Q: What does SevenNet-0+D3(BJ) (machine-learned potential) give for orthorhombic MgZn₂S₃ (C222₁)?
A: The energy relative to the I-4m2 order is 0.746 meV/atom.